{"compound": "WNi₂Zn", "space_group": "P4/mmm", "method": "r²SCAN", "field gradient Vzz (W) [×10²¹ V/m²]": -0.18, "field gradient's asymmetry (W)": 0.00, "field gradient Vzz (Ni) [×10²¹ V/m²]": 0.33, "field gradient's asymmetry (Ni)": 0.00, "quadrupole coupling size (Ni) [MHz]": 1.30, "highest NQR line (Ni) [MHz]": 0.650}
{"compound": "Cu3NbSe2S2", "space_group": "Cmm2", "system": "N on Se's site, in the growth that favours it most", "method": "r2SCAN with HSE06 band edges", "remark": "further charges may be stable", "formation energy with Fermi level at valence band top (charge 0) [eV]": 3.42, "formation energy with Fermi level at valence band top (charge -1) [eV]": 3.74}
{"compound": "ZrTaN", "space_group": "P4/nmm", "method": "r²SCAN", "states at Fermi level with spin-orbit coupling [per eV per atom]": 0.45, "cohesive energy with spin-orbit coupling [eV/atom]": 7.24}
{"compound": "HfSi₂(001) [Cmcm] on NbRu(101) [P4/mmm]", "method": "r2SCAN+rVV10", "work of separation [J/m²]": 3.99, "shortest distance across [Å]": 2.36, "contact potential [eV]": 0.00}